First-principles data

According to r²SCAN+rVV10, PbF₂(110) with an Ag(110) overlayer has a minimum interfacial distance of 2.42 Å and an interface dipole potential of 0.871 eV.
According to r²SCAN, V2MoAl [P4/mmm] has a bare plasma frequency ω_pl of 2.73 eV, a root-mean-square Fermi velocity of 2.61 ×10⁵ m/s, a λ × ρ_0 of 18.2 ×10⁻¹⁶ Ω m², a min. plasma freq. of 1.59 eV, a ħω_p (max) of 3.14 eV and a product of resistivity and electron mean free path along the most favourable axis of 14.1 ×10⁻¹⁶ Ω m².
According to r²SCAN, Ti₅In [P6̄2m, hexagonal] has a d(log moment)/d(log volume) of 7.96 and a bulk modulus B of 109 GPa.
At the r²SCAN level, CsCaP₃O₉ [Pnma, orthorhombic] (absolute temperature 300 K) shows an a-axis lattice thermal conductivity of a single 100 nm grain of 0.58 W/(m K).
At the a learned potential level, Si₀.₆₈Al₀.₂₁Ta₀.₁₁O₁.₉₅ glass shows a ρ of 2.816 g/cc, a number density of 65.931 atoms/nm³ and an average cation coordination number of 4.122.
According to HSE06+SOC, p-type conduction in BiRuSe [P2₁/c, monoclinic] has a Seebeck coefficient α for a doping density of 1e+18/cm³ at 300 K of 491 μV/K, a Seebeck coefficient α for a doping density of 1e+19/cm³ at 300 K of 304 μV/K, a Seebeck coefficient α for a doping density of 1e+20/cm³ at 300 K of 157 μV/K and a Seebeck coefficient α for a doping density of 1e+21/cm³ at 300 K of 56 μV/K.
According to r²SCAN+rVV10, CuScO₂(112̄0) with an InGaAs₂(001) [zincblende (100)] overlayer has a work of interfacial separation of 1.06 J m-2, a minimum interfacial distance of 1.96 Å and an interface dipole potential of 1.67 eV.
At the the study of adsorption in HSE06+D4 (starting from r²SCAN+D4's structures) level, AuSb₄Te₇(0001) [P3̄m1, trigonal] (remark: on one of two sides that nearly tie) shows a CO adsorption energy (HSE06+D4) of -0.09 eV.